DFT results

[r²SCAN] GaPtRh2 in P4/mmm: K0 = 239 GPa
[r²SCAN] Ca3ZnIn2 in Cmmm: K0 = 37 GPa
[SevenNet-l3i5 (machine-learned potential)] Au2Cu2Mo in P-3m1: K0 = 170 GPa
[r²SCAN] CaF2-type nickel disilicide: K0 = 163 GPa
[SevenNet-l3i5 (machine-learned potential)] Rh2NiPt2Co2 in Pm: K0 = 242 GPa
[GGA-PBEsol] Pt3Pd3GeSi2 in P-6: K0 = 214 GPa
[r²SCAN] C15 Ir2Zr: K0 = 266 GPa
[r²SCAN] NiMgCa6 in R-3m: K0 = 20 GPa